Formula  Space group  Case  Functional  Density of states within about 0.4 eV of the Fermi level [states/eV per atom]  Spin polarisation near the Fermi level [%]  Largest spin moment on one atom [μB]
CrPt5P  No. 123  in the ferromagnetic phase  PBEsol  0.730  71.00  2.815